DFT results

Crystal & Space group & System & Method & Result & expt. \\
\hline
CrPd5Se & P4/mmm & - & r2SCAN meta-GGA & hull distance 45 meV atom⁻¹; atomization energy per atom 3.98 eV per atom; density of states at the Fermi level 0.81 per eV per atom; Sommerfeld constant without mass enhancement 13.37 mJ/(mol K²); ρ 9.88 g/cc & - \\
La2YIr4Ge3 & P-4m2 & - & r2SCAN meta-GGA & hull distance 57 meV atom⁻¹; atomization energy per atom 6.09 eV per atom; density of states at the Fermi level 0.46 per eV per atom; Sommerfeld constant without mass enhancement 11.0 mJ/(mol K²); ρ 11.28 g/cc; SOC-corrected formation energy -0.864 eV per atom & - \\
Ni4Pt3 & Imm2 & - & PBEsol+DMFT & electronic specific-heat coefficient γ 61.530 mJ/(mol K²) & - \\
TaVN & P3m1 & (11-20) surface, 4.5 Å film & PBEsol+DMFT & electronic specific-heat coefficient γ 4.770 mJ/(mol K²) & - \\
NiIn & P6_3/mmc & - & PBEsol+DMFT & electronic specific-heat coefficient γ 3.050 mJ/(mol K²) & - \\
Sr2Zn2O2SeS & P3m1 & - & r2SCAN meta-GGA & isochoric molar heat capacity at 50 K 52.8 J/(mol K); isochoric molar heat capacity at 100 K 109.6 J/(mol K); isochoric molar heat capacity at 200 K 160.0 J/(mol K); isochoric molar heat capacity at 298 K 178.4 J/(mol K); isochoric molar heat capacity at 600 K 193.6 J/(mol K); isochoric molar heat capacity at 1000 K 197.6 J/(mol K) & - \\
ordered AcMg0.75Cd0.25 & P4/mmm & - & r2SCAN meta-GGA & hull distance 6 meV atom⁻¹; atomization energy per atom 2.70 eV per atom; density of states at the Fermi level 1.00 per eV per atom; Sommerfeld constant without mass enhancement 4.72 mJ/(mol K²); ρ 6.50 g/cc; SOC-corrected formation energy -0.161 eV per atom & - \\
4H-Cu & P63/mmc & - & PET-OMAD-S (machine-learned potential) & entropy at 298.15 K 31.99 J/(mol K) & Cu (native copper, Fm-3m): standard entropy = 33.15 J/(mol K) (298 K) \\
WO2F2 & Cmcm & - & r2SCAN+rVV10 & vibrational entropy S_vib at T = 50 K 9.0 J/(mol K); vibrational entropy S_vib at T = 100 K 29.5 J/(mol K); vibrational entropy S_vib at T = 200 K 71.0 J/(mol K); vibrational entropy S_vib at T = 298 K 104.5 J/(mol K); vibrational entropy S_vib at T = 600 K 177.5 J/(mol K); vibrational entropy S_vib at T = 1000 K 237.5 J/(mol K) & - \\
A15 Cr3Pt & Pm-3n & external pressure of 10 GPa & PBEsol+DMFT & electronic specific-heat coefficient γ 21.448 mJ/(mol K²) & - \\
Lu4Ir7Ge6 & Im-3m & - & r2SCAN meta-GGA & hull distance 0.0 meV atom⁻¹; atomization energy per atom 6.26 eV per atom; density of states at the Fermi level 0.29 per eV per atom; Sommerfeld constant without mass enhancement 11.7 mJ/(mol K²); ρ 14.56 g/cc; SOC-corrected formation energy -0.925 eV per atom & - \\
double perovskite Ba2ScNbO6 & Fm-3m & - & DFT (PBEsol) & lowest ω_opt(Γ) (< 0 if imaginary) 95.80 cm^-1; orientation-averaged linear thermal expansion coefficient α_L(300 K) 8.168 ppm/K; macroscopic Grüneisen parameter at 300 K 1.591; constant-pressure heat capacity (Cp) at 300 K 207.9 J/(mol K); entropy at 298.15 K 234.2 J/(mol K) & - \\
TiAl & P-6m2 & - & r2SCAN meta-GGA & entropy at 298.15 K 53.42 J/(mol K) & TiAl (P4/mmm): standard entropy = 52.3 J/(mol K) (298 K) \\
LaCu2InGe & P4/nmm & - & r2SCAN meta-GGA & hull distance 0.0 meV atom⁻¹; atomization energy per atom 4.14 eV per atom; density of states at the Fermi level 0.38 per eV per atom; Sommerfeld constant without mass enhancement 4.40 mJ/(mol K²); ρ 7.70 g/cc & - \\
beta-Gd2B4O9 & - & - & r2SCAN meta-GGA & vibrational entropy S_vib at T = 50 K 10 J/(mol K); vibrational entropy S_vib at T = 100 K 44 J/(mol K); vibrational entropy S_vib at T = 200 K 120 J/(mol K); vibrational entropy S_vib at T = 298 K 194 J/(mol K); vibrational entropy S_vib at T = 600 K 380 J/(mol K); vibrational entropy S_vib at T = 1000 K 548 J/(mol K) & - \\
YZn2In & Pmma & - & r2SCAN meta-GGA & hull distance 85 meV atom⁻¹; atomization energy per atom 2.76 eV per atom; density of states at the Fermi level 0.33 per eV per atom; Sommerfeld constant without mass enhancement 3.12 mJ/(mol K²); ρ 6.88 g/cc & - \\
BaW6O18 & C2/m & - & r2SCAN+U & hull distance 1 meV atom⁻¹; density of states at the Fermi level 0.11 per eV per atom; Sommerfeld constant without mass enhancement 6.8 mJ/(mol K²); ρ 7.52 g/cc; N(E_F) including spin-orbit coupling 0.14 per eV per atom & - \\
GdBi2O4I & P4/mmm & - & r2SCAN meta-GGA & vibrational entropy S_vib at T = 50 K 33.6 J/(mol K); vibrational entropy S_vib at T = 100 K 87.2 J/(mol K); vibrational entropy S_vib at T = 200 K 173.6 J/(mol K); vibrational entropy S_vib at T = 298 K 239.2 J/(mol K); vibrational entropy S_vib at T = 600 K 368.0 J/(mol K); vibrational entropy S_vib at T = 1000 K 467.2 J/(mol K) & - \\
CuNi2Se4 & C2/m & - & PBEsol+DMFT & electronic specific-heat coefficient γ 11.249 mJ/(mol K²) & - \\
chalcopyrite CuGaTe2 & I-42d & - & r2SCAN+rVV10, harmonic, at constant volume & r2SCAN harmonic phonon heat capacity at 298 K 95.6 J/(mol K) & - \\
(110)-oriented Cr8Co surface & I4/mmm & t_film = 11.9 Å & PBEsol+DMFT & electronic specific-heat coefficient γ 68.562 mJ/(mol K²) & - \\
Ti2Ag3 & I4/mmm & - & PBEsol+DMFT & electronic specific-heat coefficient γ 27.620 mJ/(mol K²) & - \\
La4RhIrTe2 & P2/m & - & r2SCAN+rVV10 & hull distance 48 meV atom⁻¹; atomization energy per atom 5.69 eV per atom; density of states at the Fermi level 0.66 per eV per atom; Sommerfeld constant without mass enhancement 12.40 mJ/(mol K²); ρ 7.69 g/cc; SOC-corrected formation energy -1.256 eV per atom & - \\
ZnCo3F8 & C222 & - & r2SCAN+U & vibrational entropy S_vib at T = 50 K 22 J/(mol K); vibrational entropy S_vib at T = 100 K 77 J/(mol K); vibrational entropy S_vib at T = 200 K 196 J/(mol K); vibrational entropy S_vib at T = 298 K 290 J/(mol K); vibrational entropy S_vib at T = 600 K 484 J/(mol K); vibrational entropy S_vib at T = 1000 K 632 J/(mol K) & - \\